Computed values

Formula; Symmetry; Method; Result
ScZn5; C2/m; DFT (r2SCAN); "interband contribution to ε2 at 0.5 eV 49; interband contribution to ε2 at 0.75 eV 45; interband contribution to ε2 at 1 eV 35; interband contribution to ε2 at 1.25 eV 26; interband contribution to ε2 at 1.5 eV 20; interband contribution to ε2 at 2 eV 19"
Ca2Cu4AsP3; P-4m2; DFT (r2SCAN); "interband contribution to ε2 at 0.5 eV 39; interband contribution to ε2 at 0.75 eV 20; interband contribution to ε2 at 1 eV 14; interband contribution to ε2 at 1.25 eV 7.9; interband contribution to ε2 at 1.5 eV 5.2; interband contribution to ε2 at 2 eV 3.8"
tetragonal As4CuMgSi2; No. 82; DFT (r2SCAN); "interband contribution to ε2 at 3 eV 10; interband contribution to ε2 at 5 eV 11"
orthorhombic B2Fe; No. 59; DFT (r2SCAN); "interband contribution to ε2 at 3 eV 17; interband contribution to ε2 at 5 eV 11"
orthorhombic Co2La3Sn7; No. 65; DFT (r2SCAN); "interband contribution to ε2 at 0.5 eV 48; interband contribution to ε2 at 0.75 eV 32; interband contribution to ε2 at 1 eV 33; interband contribution to ε2 at 1.25 eV 28; interband contribution to ε2 at 1.5 eV 26; interband contribution to ε2 at 2 eV 22"
hexagonal Al3NiY2; No. 194; DFT (r2SCAN); "interband contribution to ε2 at 3 eV 14; interband contribution to ε2 at 5 eV 8.7"
tetragonal AlMnRuV; No. 99; DFT (r2SCAN); "interband contribution to ε2 at 3 eV 22; interband contribution to ε2 at 5 eV 10"
monoclinic SiZnZr2; No. 11; DFT (r2SCAN); "interband contribution to ε2 at 0.5 eV 37; interband contribution to ε2 at 0.75 eV 25; interband contribution to ε2 at 1 eV 23; interband contribution to ε2 at 1.25 eV 18; interband contribution to ε2 at 1.5 eV 14; interband contribution to ε2 at 2 eV 14"